Simulation summary

Q: What does PET-OMat-S (machine-learned potential) give for Hf6BiSb in P-6m2?
A: The unit cell volume is 178.1 Å³ and the number of atoms in the cell is 8.

Task: estimate the PET-OMAD-S (machine-learned potential) result for AuSbSn in P4/nmm, No. 129 (remark: doubtful: it relaxed to a cell whose proportions differ from the given one's by over 8%).
Answer: cell volume V (6 atoms) 143.0 Å³